Simulation summary

r2SCAN with spin–orbit coupling run on cubic FeIrMgRh in F-43m finished: orbital contribution to the Mg magnetic moment with spins oriented along the a axis = 0.003 Bohr magnetons, orbital contribution to the Fe magnetic moment with spins oriented along the a axis = 0.073 Bohr magnetons, orbital contribution to the Rh magnetic moment with spins oriented along the a axis = 0.022 Bohr magnetons, orbital contribution to the Ir magnetic moment with spins oriented along the a axis = 0.043 Bohr magnetons
r2SCAN with spin–orbit coupling run on Hf2CoIr in Fm-3m finished: orbital magnetic moment of cobalt with spins along [1 1 −1] = 0.073 Bohr magnetons, orbital magnetic moment of cobalt with spins along [1 −1 0] = 0.071 Bohr magnetons
r2SCAN with spin–orbit coupling run on rhombohedral Co2Mn3 in R-3m finished: Co orbital moment for magnetization along the c axis = 0.046 Bohr magnetons, orbital contribution to the Co magnetic moment with spins oriented along the a axis = 0.047 Bohr magnetons
r2SCAN with spin–orbit coupling run on Zr2Fe3Co in R-3m finished: Co orbital moment for magnetization along the c axis = 0.079 Bohr magnetons, orbital contribution to the Co magnetic moment with spins oriented along the a axis = 0.070 Bohr magnetons
r2SCAN with spin–orbit coupling run on trigonal Ni2P2V in P-3m1 finished: orbital contribution to the V magnetic moment with spins oriented along the a axis = -0.012 Bohr magnetons, orbital contribution to the Ni magnetic moment with spins oriented along the a axis = -0.001 Bohr magnetons
r2SCAN with spin–orbit coupling run on NiPd3 in Pmm2 finished: Ni orbital moment for magnetization along the c axis = 0.087 Bohr magnetons, orbital contribution to the Ni magnetic moment with spins oriented along the a axis = 0.083 Bohr magnetons
r2SCAN with spin–orbit coupling run on trigonal BaO6RhRu in P312 finished: Rh orbital moment for magnetization along the c axis = 0.036 Bohr magnetons, Ru orbital moment for magnetization along the c axis = -0.031 Bohr magnetons, orbital magnetic moment of rhodium with spins along [1 −1 0] = 0.049 Bohr magnetons, orbital magnetic moment of ruthenium with spins along [1 −1 0] = -0.029 Bohr magnetons
r2SCAN with spin–orbit coupling run on SrCrF6 in R-3 finished: Cr orbital moment for magnetization along the c axis = -0.022 Bohr magnetons